compound; symmetry; method; result
AcPuO₄; R3̄m; r2SCAN; "volume of the unit cell (hexagonal axes) 262.1 Å³; number of atoms in the cell 18; volume per atom 14.56 Å³"
In₃Ga₃WO₁₂; R3; PET-MAD-S 1.6+D3(BJ) (machine-learned potential); unit-cell volume (hexagonal axes, Z = 3) 639.5 Å³
Ni₄SeTe₃; P6̄m2; PBE; "unit cell volume 141.9 Å³; number of formula units Z 1"
AuCd₂Zn; Fm3̄m; r2SCAN; unit cell volume (Z = 4) 294.9 Å³
Rb2PbO3; Cmcm; PBE; "conventional cell volume (Z = 4) 514.8 Å³; volume per atom 21.45 Å³"
Ga4As3F3; C2; PET-MAD-S 1.6 (machine-learned potential); conventional cell volume (20 atoms) 374.8 Å³
TaNbFe; Fmmm; HSEsol; "cell volume 360.8 Å³; number of atoms in the cell 24"
ScCoAl₄Si; P4/mmm; PBEsol; unit-cell volume (Z = 1) 107.3 Å³
Pb₄GeS₃Se₂; I4mm; LDA; "unit cell volume 492.4 Å³; number of atoms in the cell 20; volume per atom 24.62 Å³"
tin monocarbide; P6₃mc; PET-OMAD-S (machine-learned potential); "unit cell volume (Z = 4) 127.5 Å³; volume per atom 15.94 Å³"
Mg₂Ga; P6̄2m; PBEsol; "unit-cell volume 177.4 Å³; number of formula units Z 3; volume per atom 19.71 Å³"
t-hafnium dioxide; -; SevenNet-0 (machine-learned potential); "unit-cell volume 67.66 Å³; number of formula units Z 2"
Ga4AlAs3N2; C2; PET-OMat-S+D3(BJ) (machine-learned potential); volume of the unit cell (Z = 2) 344.6 Å³
YAs; I4/mmm; PBE; "cell volume V (4 atoms) 98.87 Å³; volume per atom 24.72 Å³"
MgPb2As2; C2/m; r2SCAN; "unit cell volume 269.5 Å³; number of formula units Z 2; volume per atom 26.95 Å³"
HfFeGe; P6̄2m; r2SCAN; "volume of the unit cell 140.2 Å³; number of atoms in the cell 9"